{"compound": "Zr-Fe-Ru compound Zr2FeRu", "space_group": "P4/mmm, #123", "method": "r2SCAN meta-GGA", "remark": "metallic, and in good metals electrons carry most of the heat", "Pugh's ratio B/G": 2.13, "vl [km/s]": 5.58, "shear sound velocity [km/s]": 3.00, "average acoustic velocity [km/s]": 3.34, "TD [K]": 389, "theoretical minimum κL [W/mK]": 0.98}
{"compound": "MnPO4·H2O", "space_group": "C2/c, #15", "method": "r2SCAN+U", "Pugh's ratio B/G": 1.77, "vl [km/s]": 6.32, "shear sound velocity [km/s]": 3.59, "average acoustic velocity [km/s]": 3.99, "TD [K]": 553, "theoretical minimum κL [W/mK]": 1.6}
{"compound": "manganese iridium silicide (Mn2IrSi)", "space_group": "I-4m2, #119", "method": "r2SCAN meta-GGA", "remark": "metallic, and in good metals electrons carry most of the heat", "Pugh's ratio B/G": 2.35, "vl [km/s]": 4.99, "shear sound velocity [km/s]": 2.60, "average acoustic velocity [km/s]": 2.91, "TD [K]": 367, "theoretical minimum κL [W/mK]": 1.0}
{"compound": "CdSiP2", "space_group": "I-42d", "method": "r2SCAN meta-GGA", "Pugh's ratio B/G": 1.95, "vl [km/s]": 5.94, "shear sound velocity [km/s]": 3.28, "average acoustic velocity [km/s]": 3.65, "TD [K]": 393, "theoretical minimum κL [W/mK]": 0.91, "lab value": "Debye temperature 282 K (chalcopyrite)"}
{"compound": "Zr8C3Bi2N3", "space_group": "P-3m1, #164", "method": "r2SCAN meta-GGA", "remark": "metallic, and in good metals electrons carry most of the heat", "Pugh's ratio B/G": 2.00, "vl [km/s]": 5.87, "shear sound velocity [km/s]": 3.22, "average acoustic velocity [km/s]": 3.59, "TD [K]": 429, "theoretical minimum κL [W/mK]": 1.1}
{"compound": "lanthanum lutetium oxide", "space_group": "R-3, #148", "method": "r2SCAN meta-GGA", "Pugh's ratio B/G": 2.64, "vl [km/s]": 5.05, "shear sound velocity [km/s]": 2.53, "average acoustic velocity [km/s]": 2.84, "TD [K]": 339, "theoretical minimum κL [W/mK]": 0.90}
{"compound": "CaIn2F6", "space_group": "C2/c", "method": "r2SCAN meta-GGA", "Pugh's ratio B/G": 2.57, "vl [km/s]": 4.64, "shear sound velocity [km/s]": 2.35, "average acoustic velocity [km/s]": 2.63, "TD [K]": 323, "theoretical minimum κL [W/mK]": 0.88}
{"compound": "magnesium zinc oxide (Mg2ZnO3)", "space_group": "P-3m1, #164", "method": "r2SCAN meta-GGA", "Pugh's ratio B/G": 1.68, "vl [km/s]": 8.13, "shear sound velocity [km/s]": 4.69, "average acoustic velocity [km/s]": 5.20, "TD [K]": 733, "theoretical minimum κL [W/mK]": 2.2}
{"compound": "Nd2Ni2In", "space_group": "P4/mbm", "method": "r2SCAN meta-GGA", "remark": "metallic, and in good metals electrons carry most of the heat", "Pugh's ratio B/G": 2.35, "vl [km/s]": 3.87, "shear sound velocity [km/s]": 2.02, "average acoustic velocity [km/s]": 2.26, "TD [K]": 242, "theoretical minimum κL [W/mK]": 0.57}
{"compound": "Ba-Rh-Pd-Ga compound BaRhPd2Ga4", "space_group": "R-3m, #166", "method": "r2SCAN meta-GGA", "remark": "metallic, and in good metals electrons carry most of the heat", "Pugh's ratio B/G": 2.34, "vl [km/s]": 4.07, "shear sound velocity [km/s]": 2.12, "average acoustic velocity [km/s]": 2.37, "TD [K]": 263, "theoretical minimum κL [W/mK]": 0.64}
{"compound": "titanium palladium germanide (Ti6PdGe2)", "space_group": "P-62m, #189", "method": "r2SCAN meta-GGA", "remark": "metallic, and in good metals electrons carry most of the heat", "Pugh's ratio B/G": 1.98, "vl [km/s]": 6.10, "shear sound velocity [km/s]": 3.35, "average acoustic velocity [km/s]": 3.73, "TD [K]": 437, "theoretical minimum κL [W/mK]": 1.1}
{"compound": "yttrium iridium oxide (Y3IrO7)", "space_group": "P2_1/m, #11", "method": "r2SCAN meta-GGA", "Pugh's ratio B/G": 1.90, "vl [km/s]": 6.27, "shear sound velocity [km/s]": 3.49, "average acoustic velocity [km/s]": 3.88, "TD [K]": 495, "theoretical minimum κL [W/mK]": 1.4}
{"compound": "CmPt2", "space_group": "Fd-3m, #227", "method": "r2SCAN meta-GGA", "Pugh's ratio B/G": 2.29, "vl [km/s]": 3.84, "shear sound velocity [km/s]": 2.02, "average acoustic velocity [km/s]": 2.26, "TD [K]": 251, "theoretical minimum κL [W/mK]": 0.61}
{"compound": "Ca-La-Pd-Al compound CaLaPd2Al4", "space_group": "Amm2, #38", "method": "r2SCAN meta-GGA", "remark": "metallic, and in good metals electrons carry most of the heat", "Pugh's ratio B/G": 2.05, "vl [km/s]": 4.81, "shear sound velocity [km/s]": 2.61, "average acoustic velocity [km/s]": 2.92, "TD [K]": 315, "theoretical minimum κL [W/mK]": 0.74}